crystal & space group & theory & result \\
\hline
WMoO6 & #160 & ωB97X & unit cell volume (hexagonal axes) 341.2 Å³; number of formula units Z 3; volume per atom 14.22 Å³ \\
Sr2CuAtO6 & I4/m & r²SCAN+U & cell volume (Z = 2) 269.6 Å³ \\
In3Al2As4Sb & Cm & r2SCAN meta-GGA & unit cell volume 547.6 Å³; number of atoms in the cell 20 \\
Pb4CdS5 & #87 & PET-OMat-S (machine-learned potential) & unit cell volume 518.7 Å³; number of formula units Z 2 \\
SnGeSb2Te5 & #160 & DFT-LDA & unit cell volume (hexagonal axes, 27 atoms) 821.6 Å³ \\
Ba2BiTaO6 & #123 & MACE-MPA-0 (machine-learned potential) & unit-cell volume (10 atoms) 163.6 Å³ \\
Ru4AlGe5 & #38 & PET-OMat-S (machine-learned potential) & volume of the conventional unit cell (20 atoms) 293.1 Å³ \\
TiPdAgAl & #216 & DFT (PBEsol) & unit cell volume 244.7 Å³; number of atoms in the cell 16 \\